DFT results

CuTaO$_{3}$ (space group R$\bar{3}$c) by r2SCAN+U → total magnetic moment per formula unit 0.00 μB
Sc$_{2}$MnRu$_{2}$Sn (space group P$\bar{3}$m1) by AM05 (remark: another spin order may be lower) → magnetic moment 2.85 μB/formula unit
Sc$_{6}$TeSe$_{5}$ (space group P$\bar{6}$m2) by r²SCAN → magnetic moment per formula unit 0.00 μB
TiVO$_{4}$ (space group Cmmm) by HSE → magnetic moment per formula unit 1.00 μB
La2WO6 (space group C2/c) by r²SCAN → total magnetic moment 0.00 μB per formula unit
Fe$_{3}$CoPdNi (space group Amm2) by GGA-PBEsol (remark: another spin order may be lower) → magnetic moment 10.38 μB/formula unit
LiVCl3 (space group P63/mmc) by r2SCAN+U+rVV10 → magnetic moment per formula unit 0.00 μB
Be$_{2}$TeSe (space group Cmmm) by r2SCAN+rVV10 → magnetic moment per formula unit 0.00 μB
VF2 (space group P-3m1) by r2SCAN+rVV10 → magnetic moment 0.00 μB per formula unit
Hf$_{3}$Rh$_{2}$C$_{2}$ (space group P$\bar{3}$m1) by r²SCAN → magnetic moment 0.00 μB/formula unit
CoFe$_{3}$ (space group P4/mmm) by LAK → total magnetic moment 9.83 μB/formula unit
Li$_{2}$VSiO$_{5}$ (lithium vanadyl silicate) (space group C2/m) by r2SCAN+U → total spin moment per formula unit 0.00 μB
Ga$_{5}$Al$_{3}$Se$_{12}$ (space group R3m) by r2SCAN+rVV10 → net moment 0.00 μB/formula unit
LiGdHg$_{5}$Cd$_{5}$Te$_{6}$Se$_{6}$ (space group P1) by r2SCAN+rVV10 (remark: the magnetic order is undecided) → magnetic moment 7.00 μB per formula unit
CeSi (cerium monosilicide) (space group Pnma) by GGA-PBEsol → total magnetic moment 0.5 μB per formula unit
Zr$_{2}$CoRhBi$_{2}$ (space group I$\bar{4}$2d) by GGA-PBE → total spin moment 0.00 μB per formula unit